r2SCAN meta-GGA run on Ti8CO4 [#115] finished: energy above hull = 106 meV/atom, cohesive energy = 6.22 eV/atom, states at Fermi level = 0.71 per eV per atom, unenhanced Sommerfeld coefficient = 21.8 mJ/(mol K²), density = 5.09 g/cm³
PBEsol+DMFT run on Ir3Co3Sc2B4 [#191], sheared by +1.12% between the [1-100] and [0001] axes finished: electronic heat capacity coefficient γ = 28.64 mJ/(mol K²)
PET-OMAD-S (machine-learned potential) run on MoW3 [#123] finished: entropy at 298.15 K = 130.24 J/(mol K)
r2SCAN+rVV10 run on Si28.9Mg13.6O29.9N27.6 glass (remark: a learned potential made the glass) finished: vibrational entropy at 300 K = 1.54 k_B per atom, zero-point energy = 99.2 meV/atom
r2SCAN meta-GGA run on Nb2CrPd9 [P4/mmm] finished: energy above hull = 18 meV/atom, cohesive energy = 4.78 eV/atom, states at Fermi level = 0.28 per eV per atom, unenhanced Sommerfeld coefficient = 7.9 mJ/(mol K²), density = 10.89 g/cm³
r2SCAN meta-GGA run on Cu3Pt4 [#12] finished: energy above hull = 45 meV/atom, cohesive energy = 5.04 eV/atom, states at Fermi level = 0.63 per eV per atom, unenhanced Sommerfeld coefficient = 10.36 mJ/(mol K²), density = 16.71 g/cm³, formation energy with spin-orbit coupling = -0.117 eV/atom
r2SCAN meta-GGA run on IrVTaTi [#47] finished: energy above hull = 81 meV/atom, cohesive energy = 6.64 eV/atom, states at Fermi level = 0.55 per eV per atom, unenhanced Sommerfeld coefficient = 5.16 mJ/(mol K²), density = 12.84 g/cm³, formation energy with spin-orbit coupling = -0.541 eV/atom
r2SCAN+rVV10 run on Ta20.4Al8.5Ti2.5O68.7 glass (remark: a learned potential made the glass) finished: vibrational entropy at 300 K = 2.21 k_B per atom, zero-point energy = 76.8 meV/atom
r2SCAN+rVV10 run on CuB2F8 [#12] finished: isochoric heat capacity (50 K) = 52 J/(mol K), isochoric heat capacity (100 K) = 95 J/(mol K), isochoric heat capacity (200 K) = 152 J/(mol K), isochoric heat capacity (298 K) = 189 J/(mol K), isochoric heat capacity (600 K) = 241 J/(mol K), isochoric heat capacity (1000 K) = 261 J/(mol K)
r2SCAN+rVV10 run on Y5As4Te [#12] finished: energy above hull = 3 meV/atom, cohesive energy = 5.47 eV/atom, states at Fermi level = 0.20 per eV per atom, unenhanced Sommerfeld coefficient = 4.6 mJ/(mol K²), density = 5.73 g/cm³, formation energy with spin-orbit coupling = -1.820 eV/atom
PBEsol+DMFT run on VMoW2O8 [#35] finished: electronic heat capacity coefficient γ = 29.82 mJ/(mol K²)
PET-MAD, harmonic, on a structure that the potential relaxed and DFT didn't run on Li3O [Pmmn] finished: ratio of the lowest phonon gap's upper edge to its lower (1 if there is no gap) by a learned potential = 1, zero-point energy by a learned potential = 74.8 meV per atom, vibrational entropy at 298 K by a learned potential = 60.0 J/(mol K)
r2SCAN meta-GGA run on A15 Nb3Pt [Pm-3n] finished: mean linear thermal expansion coefficient at 300 K = 6.405 10⁻⁶/K, mean Grüneisen parameter at 300 K = 1.768, heat capacity at constant pressure at 300 K = 99.32 J/(mol K), entropy at 298.15 K = 145.08 J/(mol K)
DFT (PBEsol) run on Al2YSc3N6 [#164] finished: lowest optical phonon at the zone centre (negative if imaginary) = 97.02 cm⁻¹, mean linear thermal expansion coefficient at 300 K = 8.657 10⁻⁶/K, mean Grüneisen parameter at 300 K = 1.893, heat capacity at constant pressure at 300 K = 229.9 J/(mol K), entropy at 298.15 K = 196.9 J/(mol K)
r2SCAN meta-GGA run on HfTi4In5 [P4/mmm] finished: energy above hull = 7 meV/atom, cohesive energy = 3.96 eV/atom, states at Fermi level = 0.50 per eV per atom, unenhanced Sommerfeld coefficient = 11.7 mJ/(mol K²), density = 7.97 g/cm³, formation energy with spin-orbit coupling = -0.259 eV/atom
PBEsol+DMFT run on Nb2Fe [P-3m1], at 2.5 GPa finished: electronic heat capacity coefficient γ = 6.480 mJ/(mol K²)